First-principles data

ordered Ba0.6Sr0.4 (space group P21/m, no. 11) by r2SCAN meta-GGA -> d ln μ/d ln V of the magnetic moment μ 0.02, bulk modulus 9.0 GPa
AlDyCO (space group P63mc, no. 186) by r2SCAN meta-GGA (remark: 4f moments left out) -> magnetic moment per atom 0.0 μB per atom